{"compound": "AlCu₄Ca", "space_group": "Cmmm", "method": "r2SCAN", "plasma energy [eV]": 6.9, "root mean square Fermi speed [×10⁶ m/s]": 0.78, "states of both spins at Fermi level [per eV per atom]": 0.46, "electron phonon coupling lambda": 0.34, "transport electron phonon coupling": 0.35, "phonon energy below which half of the transport coupling lies [meV]": 16}
{"compound": "A15 SnTa₃", "method": "r2SCAN", "plasma energy [eV]": 3.9, "root mean square Fermi speed [×10⁶ m/s]": 0.26, "coupling weighted logarithmic mean phonon energy [meV]": 10, "coupling weighted root mean square phonon energy [meV]": 14, "lambda times mean square phonon energy [meV²]": 370, "phonon energy below which half of lambda lies [meV]": 11}